[HSE06] BeWN₂ (P6₃mc, hexagonal): calculated lowest direct bandgap = 2.05 eV, bandgap calculated with spin–orbit coupling (SOC) = 1.80 eV, D_calc = 10.47 g/cm³, formation energy ΔE_cp relative to the most competing phases = -102 meV/atom
[r2SCAN] LaCoC₂ (Cc, monoclinic): rms atomic displacement of lanthanum per Cartesian direction at 298 K = 0.067 Å, rms atomic displacement of cobalt per Cartesian direction at 298 K = 0.067 Å, rms atomic displacement of carbon per Cartesian direction at 298 K = 0.072 Å
[r²SCAN+rVV10] Ti₃AlN(111)/ZnO(112̄0) (remark: this method failed a lab check: work of separation): work of separation per unit area = 3.43 J/m²
[PET-MAD-S 1.6 (machine-learned potential)] HfTaPdSb3 (I212121): bulk modulus B_0 = 118 GPa
[r2SCAN] (001)-oriented YMg₂Pd surface (Cmcm, orthorhombic), Mg-terminated, with YPd beneath: Δz of surface Mg (positive away from the slab center) = -0.09 Å
[LDA] CsNO2 (Cm): formation energy per atom = -1.3 eV/atom [measured: CsNO2 (Pm-3m): formation enthalpy -369.45 kJ/mol (298.15 K)]
[r²SCAN+rVV10] TiFeCoAl (F4̄3m, cubic): D_calc = 6.63 g/cm³, formation energy ΔE_cp relative to the most competing phases = -20 meV/atom, cohesive energy E_c = 5.12 eV/atom
[HSE06] SbAsSe₃ (Pnma, orthorhombic), Se-on-Sb antisite defect (Se_Sb) (remark: further charges may be stable): transition level ε(+1/-1) measured from the VBM = 0.43 eV, transition level ε(+1/-1) measured down from the CBM = 0.50 eV
[r2SCAN] Co₃PdAs₂ (P4mm, tetragonal): elastic shear modulus = 49 GPa, tensile modulus = 134 GPa
[r2SCAN] La2Cu4AuGa3 (P-4m2): interband part of Im ε(ω) at a photon energy of 0.5 eV = 106, interband part of Im ε(ω) at a photon energy of 0.75 eV = 53, interband part of Im ε(ω) at a photon energy of 1 eV = 32, interband part of Im ε(ω) at a photon energy of 1.25 eV = 26, interband part of Im ε(ω) at a photon energy of 1.5 eV = 19, interband part of Im ε(ω) at a photon energy of 2 eV = 14
[r²SCAN with HSE06 band edges] wolframite-type InNbO₄, Cl on the O site (Cl_O), at (0.24, 0.12, 0.6), Wyckoff 4g, synthesis conditions most conducive to this defect: energy of formation for net charge 0 with the electron chemical potential at the VBM = 2.57 eV, energy of formation for net charge -1 with the electron chemical potential at the VBM = 6.99 eV
[r2SCAN] SrNb₄O₁₁ (P6₃22, hexagonal): mean energy of the longitudinal polar phonons = 81 meV
[r2SCAN] SrPd₄Si₁₂ (Im3̄, cubic): unscreened Drude plasma frequency ħω_p = 3.96 eV, lowest plasmon excitation energy = 16.98 eV, total solar absorptance of an opaque surface = 36 %, luminous transmittance of a 10 nm thick film = 22 %, average interband dielectric loss factor ε″ over the 800–2500 nm band = 53
[rev-vdW-DF2] 1T-VTe2 (P-3m1), +0.5% uniaxial strain along [0001]: σ_uniaxial (tensile > 0) = 0.099 GPa
[HSE06] Ni₂PdSe₄ (P1̄, triclinic): calculated band gap = 0.0 eV
[r²SCAN+rVV10] Tl₂PuSnS₄ (P2/m, monoclinic): formation energy per atom = -1.0 eV/atom
[r²SCAN+rVV10] HfSn₂O₆ (Pbcn, orthorhombic): D_calc = 7.94 g/cm³, formation energy ΔE_cp relative to the most competing phases = 30 meV/atom, cohesive energy E_c = 5.97 eV/atom
[v2-sregTM] KRb2Nb3O9 (P3m1): electron band mass = 1.09 m_e
[r2SCAN] SrNb₄O₆ (P4/mmm, tetragonal): elastic constant C11 = 467 GPa, elastic constant C12 = 99.2 GPa, elastic constant C13 = 103 GPa, elastic constant C33 = 314 GPa, elastic constant C44 = 83.1 GPa, elastic constant C66 = 116 GPa
[r2SCAN] K₄HfO₄ (P1̄, triclinic): mean Bader effective charge Q_B of K = 0.82 e, mean Bader effective charge Q_B of Hf = 2.41 e, mean Bader effective charge Q_B of O = -1.42 e
[r2SCAN] Fe₃In (Pmmn, orthorhombic): formation energy per atom = 0.1 eV/atom
[r²SCAN+rVV10] amorphous Si78La22 oxynitride with 16% N (remark: a learned potential made the glass): glass-limit thermal conductivity at 300 K from Cahill's formula = 1.0 W/mK, κ_min (Cahill-Pohl, high-T limit) = 1.1 W/mK, v_L = 5.58 km s⁻¹, shear sound velocity = 3.11 km s⁻¹
[r2SCAN] Sr₅Mn₂N₆ (C2/c, monoclinic): average atomic basin volume of strontium from Bader analysis = 18.5 Å³, average atomic basin volume of manganese from Bader analysis = 9.8 Å³, average atomic basin volume of nitrogen from Bader analysis = 18.2 Å³
[r2SCAN] Nd2Ru2O7 (Fd-3m): average phonon frequency = 335 cm^-1, Debye temperature θ_D from the average phonon frequency = 642 K, maximum phonon gap = 0 cm^-1, E_ZPE = 62.2 meV/atom, heat capacity per unit mass at constant volume and 298 K = 0.358 kJ/(kg K)
[r²SCAN+rVV10] MgPaI6 (C2/m): absolute value of the spin moment μ_S at the Pa site (SOC included) = 0.95 Bohr magnetons, spin contribution to the total magnetic moment with SOC = 0.94 μB per formula unit
[r²SCAN with HSE06 band edges] DyPtSb (F4̄3m, cubic), Ge on the Sb site (Ge_Sb) (remark: 4f levels left out): transition level ε(0/-1) measured from the VBM = 0.01 eV, transition level ε(0/-1) measured down from the CBM = 0.76 eV
[r2SCAN] D022-type Ni₃Al: c13 = 192.1 GPa, c33 = 222.1 GPa, c44 = 141.7 GPa, ν_H = 0.343, polycrystalline longitudinal sound velocity = 6.206 km s⁻¹, polycrystalline transverse sound velocity = 3.034 km s⁻¹ [measured: Ni3Al (Pm-3m): Poisson's ratio 0.305 (polycrystal, 298 K)]
[r²SCAN with HSE06 band edges] CuZn₃InS₅ (P1, triclinic), vacant Zn site (Va_Zn), on the 1a site, fractional coordinates 0.99, 0.4, 0.79 (remark: further charges may be stable): transition level ε(-1/-2) measured from the VBM = 0.78 eV, transition level ε(-1/-2) measured down from the CBM = 1.39 eV
[r2SCAN] weberite-type Gd₃NbO₇ (Cmcm, orthorhombic): average atomic basin volume of gadolinium from Bader analysis = 14.4 Å³, average atomic basin volume of niobium from Bader analysis = 8.9 Å³, average atomic basin volume of oxygen from Bader analysis = 14.0 Å³
[r2SCAN] (113)-oriented VCr₃Si₈ surface (P4/mmm, tetragonal): vacuum work function = 4.5 eV
[r2SCAN] La₂InAl (Imm2, orthorhombic): La 5d PDOS per atom integrated over occupied states = 2.3, centre of gravity of the occupied La 5d states with respect to the Fermi energy = -1.44 eV, La 4f PDOS per atom integrated over occupied states = 0.1, centre of gravity of the occupied La 4f states with respect to the Fermi energy = -0.93 eV, In 5s PDOS per atom integrated over occupied states = 1.1, centre of gravity of the occupied In 5s states with respect to the Fermi energy = -5.50 eV
[r²SCAN with HSE06 band edges] AlVO4 (C2/m), V vacancy, in the growth that favours it most: energy of formation for net charge 0 with the electron chemical potential at the VBM = 6.32 eV, energy of formation for net charge -1 with the electron chemical potential at the VBM = 8.03 eV, energy of formation for net charge -2 with the electron chemical potential at the VBM = 10.89 eV, energy of formation for net charge -4 with the electron chemical potential at the VBM = 17.63 eV